Simulation summary

Compound	Symmetry	Functional	Remark	Result
Cs3Cr2Cl7F2	Cm	r2SCAN+U	-	net magnetic moment 0.00 μB/formula unit
Fe3PdF12	C2/c	r2SCAN+U	-	magnetic moment 0.00 μB/formula unit
CuNi2VS4	P-42m	N12	another spin order may be lower	net moment per formula unit 1.59 μB
Th2Al	I4/mcm	r2SCAN+rVV10	-	magnetic moment 0.00 μB per formula unit
Ba3Ca2Si2N6	C2/c	r2SCAN	-	magnetic moment per formula unit 0.00 μB
Ca2Pb	P63/mmc	r2SCAN+rVV10	-	magnetic moment 0.00 μB/formula unit
Hf2Tl2C	P-3m1	r2SCAN+rVV10	-	net moment 0.00 μB/formula unit
TiV5C3	C2/m	r2SCAN	-	magnetic moment per formula unit 0.00 μB
MnCuCoAl	F-43m	r2SCAN+rVV10	another spin order may be lower	total magnetic moment per formula unit 5.16 Bohr magnetons
Sr2AgPBr2	P63/mmc	r2SCAN	-	net moment per formula unit 0.00 μB
CaFe3O(PO4)3	P21/m	r2SCAN+U	the magnetic order is undecided	net moment 5.0 μB/formula unit
LuThTaO6	P-6	r2SCAN	-	magnetic moment per formula unit 0.00 μB
B2 NiSi	-	r2SCAN	-	net magnetic moment 0.00 μB per formula unit
kermesite (Sb2OS2)	-	r2SCAN+D4	-	net moment per formula unit 0.00 μB
NbTaCo3Ir	R3m	PBEsol	another spin order may be lower	net moment per formula unit 0.97 μB
LaNi2Ir3	Amm2	r2SCAN	-	magnetic moment 0.00 μB per formula unit
NaLi2Zr3Se4S2	Fddd	r2SCAN	-	net moment 0.00 μB/formula unit
Cr4GeC2As	P-6m2	PBEsol	doubtful: the cells may be in different spin or electronic states, so their differences needn't come from the stated change	magnetic moment 0.04 μB/formula unit
KFeOF2	Imma	r2SCAN+U	-	magnetic moment 0.00 μB per formula unit
Gd2Ni7	R-3m	r2SCAN	-	net magnetic moment 12.52 μB per formula unit
HfB12	Fm-3m	PBE	-	magnetic moment 0.00 μB per formula unit
NaAgBaCoV2O8	P3m1	HSE06	another spin order may be lower	magnetic moment 3.00 μB/formula unit
Hf3ZrCo8	R3m	r2SCAN	-	total spin moment 8.13 μB/formula unit
Co2GaAl	P4/mmm	r2SCAN	-	total magnetic moment per formula unit 0.00 Bohr magnetons
BaNi4InO7	F-43m	r2SCAN	another spin order may be lower	total magnetic moment 9.00 μB/formula unit
Na2NbI6	R-3	r2SCAN+rVV10	the magnetic order is undecided	magnetic moment per formula unit 1.00 μB
CaMnSi2O6	C2/c	r2SCAN+U	-	net magnetic moment 0.00 μB per formula unit
ThZrCu4Sn2	P-6m2	PBE	-	magnetic moment 0.00 μB per formula unit
Ag4Mg8ZnAl3Te16	Pm	r2SCAN	-	magnetic moment 0.00 μB/formula unit
CsBa2Br4Cl	I4/mcm	r2SCAN+rVV10	-	total spin moment 0.00 μB/formula unit
VRuCu2	P4/mmm	vdW-DF-cx	-	magnetic moment 0.14 μB per formula unit
Eu2ZnGe2OS6	P-421m	HSEsol	-	total magnetic moment 14.00 μB per formula unit